First-principles data

Q: What does DFT-LDA give for V$_{2}$Pd (Fd-3m) (remark: doubtful: it includes the strain energy of another functional's geometry)?
A: The ΔE (vs. P4/nmm phase) is 77.76 meV atom⁻¹.

Q: What does DFT (PBEsol) give for FeAlGe (I4mm)?
A: The ΔE (vs. P4/nmm phase) is 67.33 meV atom⁻¹, the ν$_{H}$ is 0.268, the longitudinal sound speed in the polycrystalline material is 6.288 km s⁻¹, the shear sound speed (polycrystalline) is 3.543 km s⁻¹ and the Debye temperature from elastic wave velocities is 500.8 K.

Task: estimate the WC result for IrB (P-6m2) (remark: doubtful: it includes the strain energy of another functional's geometry).
Answer: ΔE (vs. P4/nmm phase) -8.91 meV atom⁻¹